Calculations on ScBr2Cl (C2/m, No. 12) with rVV10 yield a conventional cell volume of 467.3 Å³, a number of atoms in the cell of 16 and a volume per atom of 29.20 Å³. Calculations on rock-salt SnTe (Fm-3m) with DFT (LDA) yield a conventional cell volume of 244.2 Å³ and a number of atoms in the cell of 8. Calculations on Ti2MgCaO6 (Pmn21, No. 31) with MACE-MPA-0 (machine-learned potential) yield a conventional cell volume (20 atoms) of 217.0 Å³. With BLYP, we obtain for lanthanum ferrite perovskite (Pnma, No. 62) a conventional cell volume of 257.6 Å³ and a number of atoms in the cell of 20. With rev-vdW-DF2, we obtain for GaB5N6 (P-62m, No. 189) a conventional cell volume of 116.1 Å³ and a number of atoms in the cell of 12. Calculations on BiScS3 (Pnma) with DFT-r2SCAN yield a conventional cell volume of 450.6 Å³, a number of atoms in the cell of 20 and a volume per atom of 22.53 Å³. With DFT-r2SCAN, we obtain for rhombohedral KNbO3 (R3m) a conventional cell volume (hexagonal axes) of 195.2 Å³ and a number of formula units Z of 3. Calculations on Tl5Si2 (Cmmm, No. 65) with DFT-r2SCAN yield a conventional cell volume of 3440 Å³ and a number of formula units Z of 18. Calculations on Ta2IrCu (I4/mmm) with DFT-r2SCAN yield a conventional cell volume of 122.4 Å³ and a number of formula units Z of 2. Calculations on SiGeC2 (P-6m2, No. 187) with vdW-DF-C09 yield a conventional cell volume (4 atoms) of 58.92 Å³ and a volume per atom of 14.73 Å³. Calculations on GeSiCSn (Pmm2) with PET-OMat-S (machine-learned potential) yield a conventional cell volume (Z = 1) of 75.24 Å³. With DFT-r2SCAN, we obtain for K2Pt3PuO12 (R-3m) a conventional cell volume (hexagonal axes, 54 atoms) of 803.5 Å³ and a volume per atom of 14.88 Å³. Calculations on rutile vanadium dioxide with DFT-PBEsol yield a conventional cell volume of 57.84 Å³, a number of atoms in the cell of 6 and a volume per atom of 9.641 Å³. With PBE+D3(BJ), we obtain for ScSbSe2Te (R3m, No. 160) a conventional cell volume (hexagonal axes) of 790.3 Å³ and a number of atoms in the cell of 30. With MACE-MPA-0 (machine-learned potential), we obtain for PtRu (Pmma, No. 51) a conventional cell volume of 58.26 Å³ and a number of atoms in the cell of 4. With DFT-PBE, we obtain for RuMo (P4/mmm, No. 123) a conventional cell volume (Z = 1) of 29.62 Å³ and a volume per atom of 14.81 Å³.